Cu₂Ga₂SeS₃ (#5) (temperature: 300) was studied in Boltzmann equation in the hybrid HSE06, where its average κ_L at room temperature (HSE06, BTE) equals 8.06 W/(m·K), its smallest eigenvalue of κ_lat (HSE06, phonon BTE, T = 300 K) equals 7.30 W/(m·K), its ratio of maximum to minimum directional lattice thermal conductivity at room temperature from the Boltzmann transport equation with HSE06 equals 1.18, its average phonon linewidth-to-frequency ratio at room temperature from the Boltzmann transport equation with HSE06 equals 3.08 % and its wave-like tunneling fraction of κ_L at room temperature from the Boltzmann transport equation with HSE06 equals 1.72 %.